First-principles data

crystal; space group; case; functional; remark; result
RbKTe5; Cm; -; DFT-r2SCAN; -; lowest Γ-point phonon frequency excluding acoustic modes (imaginary reported as negative) 46.30 cm^-1
AlPd12Zr3; P4/mmm, tetragonal; -; DFT-r2SCAN; -; "principal component of the electric field gradient at the aluminum site -0.11 ×10²¹ V/m²; η_Q(Al) 0.00; magnitude of C_Q(Al) 0.385 MHz; highest NQR transition frequency for Al 0.116 MHz"
Ti2AgLaO6; R3, rhombohedral; -; r²SCANh; -; total magnetic moment per atom 0.00 Bohr magnetons per atom
TaZr2Ca3N6; C2/m, monoclinic; -; DFT-r2SCAN; -; "C44 128 GPa; C55 128 GPa; C66 154 GPa; C15 -7.6 GPa; C25 8.1 GPa; C35 0.1 GPa"
Y3RuO7; C2221; -; DFT-r2SCAN; -; formation enthalpy -3.05 eV per atom
Mg2Ba2Te3Se; Pm, monoclinic; -; PBEsol+D3(BJ); doubtful; electron effective mass 0.49 m_e
AlIn7P8; F-43m, cubic; at T = 600 K; r²SCAN+rVV10; -; "size of cubic forces relative to harmonic forces in per cent for classical thermal motion 25; four-phonon share of heat-carrying phonon scattering in per cent 29"
orthorhombic CrHoO3; -; at T = 300 K; r²SCAN+U; -; "size of cubic forces relative to harmonic forces in per cent for classical thermal motion 14; four-phonon share of heat-carrying phonon scattering in per cent 8; percent of lattice heat conduction due to interband phonon tunneling 4"
AlInSr2O5; Cmc2_1, orthorhombic; -; DFT-r2SCAN; signs depend on the cell's orientation; "e15 0.06 C m⁻²; e24 0.35 C m⁻²; e31 -0.07 C m⁻²; e32 0.37 C m⁻²; e33 0.75 C m⁻²"
FeSrBaSbO6; F-43m, cubic; -; SevenNet-0 (machine-learned potential); -; volume per atom 13.4 A^3/atom
CuYb2BaO5; Pnma, orthorhombic; -; DFT-r2SCAN; -; "calculated smallest direct band-gap energy E_g,dir 0.30 eV; calculated energy gap including spin-orbit interaction 0.32 eV"
InHfY2N; P4/mmm, tetragonal; -; DFT-PBEsol; -; "ρ_0λ within the basal plane 12.68 10⁻¹⁶ Ω m²; ρ × λ parallel to the c axis 16.00 10⁻¹⁶ Ω m²; ν_VRH 0.238; v_L (polycrystal) 5.008 km s⁻¹; isotropic aggregate V_S 2.937 km s⁻¹; Θ_D (elastic) 356.7 K"
Heusler ScCu2In; Fm-3m; -; DFT-HSE06; -; calculated bandgap energy 0.00 eV
PdW4V5; P4/mmm, tetragonal; -; DFT-r2SCAN; -; "real part of the dielectric constant at a wavelength of 633 nm -7.1; Im(ε) at 633 nm 24"
Ca3Ir4Ge13; Pm-3n; -; DFT-r2SCAN; -; bulk modulus 107 GPa
Ir6MoV; P-6m2, hexagonal; -; DFT (LDA); -; density of states N(E) averaged over approximately E_F ± 0.4 eV 0.559 states/eV per atom